Computed values

r2SCAN meta-GGA predicts that GaPtScSi (Cmc21, orthorhombic) has a unit cell volume (Z = 4) of 258.4 Å³.
r2SCAN+D3(BJ)-ATM gives L21 InPd2Sc a unit cell volume of 275.7 Å³ and a number of atoms in the cell of 16.
r2SCAN meta-GGA predicts that Co4RuAl (C2/m) has a cell volume (Z = 2) of 136.3 Å³ and a volume per atom of 11.36 Å³.
MACE-MPA-0 (machine-learned potential) gives Ni2Pt2W (C2/m, monoclinic) a unit cell volume of 137.9 Å³ and a number of atoms in the cell of 10.
DFT (PBEsol) predicts that SrBaSi4 (P2/m, monoclinic) has a unit-cell volume of 142.8 Å³ and a number of formula units Z of 1.
HSE06 hybrid DFT gives Ru3HfTaTi (P3m1, trigonal) a volume of the unit cell of 93.22 Å³, a number of atoms in the cell of 6 and a volume per atom of 15.54 Å³.
r2SCAN+rVV10 gives AlNSCl3 (P21/c, monoclinic) a unit-cell volume of 563.5 Å³ and a number of formula units Z of 4.
r2SCAN meta-GGA gives hexagonal Laves phase Fe2Ti a conventional cell volume of 159.6 Å³ and a number of formula units Z of 4.
MACE-MPA-0 (machine-learned potential) predicts that NbO2 (Fm-3m, cubic) has a volume of the unit cell of 129.1 Å³ and a number of atoms in the cell of 12.
r2SCAN meta-GGA gives Sc6Pb5 (Ibam) a volume of the conventional unit cell of 1081 Å³ and a number of atoms in the cell of 44.
r2SCAN meta-GGA gives In2CuAgSeS3 (P1, triclinic) a cell volume (Z = 1) of 189.1 Å³ and a volume per atom of 23.63 Å³.
OFR2 gives CuRuMoW (Pmm2, orthorhombic) a unit cell volume (4 atoms) of 56.18 Å³.
r2SCAN+SOC gives Nb5As2P3 (P-6m2, hexagonal) a cell volume V of 166.3 Å³ and a number of formula units Z of 1.
r2SCAN meta-GGA predicts that Ca2PtAu (Fm-3m) has a volume of the unit cell of 355.4 Å³ and a number of atoms in the cell of 16.
r2SCAN+D3(BJ)-ATM predicts that AuNa3O2 (P42/mnm, tetragonal) has a conventional cell volume of 418.8 Å³ and a number of formula units Z of 4.
r2SCAN+rVV10 predicts that YP12I3 (Cmc21) has a conventional cell volume of 1585 Å³, a number of atoms in the cell of 64 and a volume per atom of 24.76 Å³.
HSE06 hybrid DFT gives BaSr2As2O8 (R-3m, rhombohedral) a volume of the unit cell (hexagonal axes) of 566.3 Å³ and a number of atoms in the cell of 39.
r2SCAN meta-GGA predicts that Ag4Pt4Bi (I4/mmm) has a cell volume V of 310.2 Å³ and a number of atoms in the cell of 18.
PET-OMAD-S (machine-learned potential) predicts that ZrS2 (C2/m, monoclinic) has a cell volume V of 397.2 Å³ and a number of formula units Z of 6.
r2SCAN meta-GGA gives Hg4AgF10 (C2/m, monoclinic) a volume of the conventional unit cell of 422.1 Å³, a number of formula units Z of 2 and a volume per atom of 14.07 Å³.
GFN1-xTB (tight binding) predicts that Ga6N5P (Cm, monoclinic) has a unit cell volume of 349.6 Å³ and a number of atoms in the cell of 24.
DFT (PBEsol) gives Sc2TiRuAl2 (I4mm) a cell volume V of 404.2 Å³ and a number of atoms in the cell of 24.
MACE-MPA-0 (machine-learned potential) predicts that TiFeLa2O6 (Fm-3m, cubic) has a volume of the conventional unit cell (Z = 4) of 501.2 Å³ and a volume per atom of 12.53 Å³.
r2SCAN meta-GGA predicts that La3NS3 (Pnma, orthorhombic) has a unit cell volume (28 atoms) of 680.7 Å³.